Task: estimate the DFT (PBEsol) result for Ti2TaNbC4 (No. 99).
Answer: unit cell volume (8 atoms) 83.94 Å³ and volume per atom 10.49 Å³